Computed values

Calculations on Ni3GaB in P63/mmc with r2SCAN meta-GGA yield a DOS(E_F) of 0.49 per eV per atom.

Calculations on Cu5 Ga2 S7 in C2 with r2SCAN meta-GGA yield a DOS(E_F) of 0.59 per eV per atom.

With r2SCAN meta-GGA, we obtain for Ni1 Pt1 in Pm a DOS(E_F) of 0.77 per eV per atom.

With r2SCAN meta-GGA, we obtain for As1 Ir1 O1 Y1 in P4/nmm a DOS(E_F) of 0.25 per eV per atom.

With r2SCAN meta-GGA, we obtain for Ag2 Sc1 Zn1 in I4̄m2 a DOS(E_F) of 0.48 per eV per atom.

Calculations on Mg2 Pd1 Sn1 in Pmmn with r2SCAN meta-GGA yield a DOS(E_F) of 0.23 per eV per atom.

Calculations on murchisite (Cr₅S₆) with r2SCAN meta-GGA yield a DOS(E_F) of 0.49 per eV per atom.

Calculations on DyRuSi in Pnma with r2SCAN meta-GGA yield a DOS(E_F) of 0.75 per eV per atom.

Calculations on Cu1 Rh1 in Pmmn with r2SCAN meta-GGA yield a DOS(E_F) of 1.03 per eV per atom.

Calculations on La3MgAg4 in P4/mmm with r2SCAN meta-GGA yield a DOS(E_F) of 0.81 per eV per atom.

With r2SCAN meta-GGA, we obtain for Ac1 F12 Rb2 Zn3 in R3̄m a DOS(E_F) of 0.45 per eV per atom.

With r2SCAN meta-GGA, we obtain for O6 Re1 Sr2 Zn1 in I4/m a DOS(E_F) of 0.25 per eV per atom.

With r²SCAN+rVV10, we obtain for Ta2NiSe6 in C2/m a DOS(E_F) of 0.18 per eV per atom.

Calculations on Ti4SnSiC2 in P-6m2 with r2SCAN meta-GGA yield a DOS(E_F) of 0.41 per eV per atom.

With r2SCAN meta-GGA, we obtain for Zr2Co3Al in P63/mmc a DOS(E_F) of 0.75 per eV per atom.

Calculations on O7 P2 Y1 in Pa3̄ with r2SCAN meta-GGA yield a DOS(E_F) of 0.56 per eV per atom.

With r2SCAN meta-GGA, we obtain for Fe4 Zn9 Zr11 in Cmmm a DOS(E_F) of 0.50 per eV per atom.

Calculations on Ca2 Ge3 Pt4 Y1 in P4̄m2 with r2SCAN meta-GGA yield a DOS(E_F) of 0.45 per eV per atom.

With r2SCAN meta-GGA, we obtain for WRh5 in Cmmm a DOS(E_F) of 0.71 per eV per atom.

With r2SCAN meta-GGA, we obtain for Al5 Ir6 Mg1 in Immm a DOS(E_F) of 0.10 per eV per atom.

Calculations on La2YAg5 in I4/mmm with r2SCAN meta-GGA yield a DOS(E_F) of 0.80 per eV per atom.

Calculations on CaYPd2Ga2 in P-3m1 with r2SCAN meta-GGA yield a DOS(E_F) of 0.57 per eV per atom.

Calculations on Co1 Rh5 Y6 in Cmmm with r2SCAN meta-GGA yield a DOS(E_F) of 0.33 per eV per atom.

Calculations on Ba3 Bi1 O9 Rh2 in P3̄m1 with r2SCAN meta-GGA yield a DOS(E_F) of 0.23 per eV per atom.